Simulation summary

Formula & Space group & Theory & G_VRH [GPa] & VRH-averaged elastic modulus E [GPa] & Elastic modulus C11 [GPa] & Elastic modulus C12 [GPa] & Elastic modulus C44 [GPa] & Voigt-Reuss-Hill Poisson ratio ν_VRH \\
\hline
TiSiO4 & F-43m & rigid-ion Morse (force field) & 34.39 & 93.32 & 132.7 & 96.51 & 52.79 & 0.357 \\
CaInF6 & Fm-3m & PET-MAD-S 1.6 (machine-learned potential) & 19.00 & 51.20 & 135.3 & 16.23 & 6.58 & 0.347 \\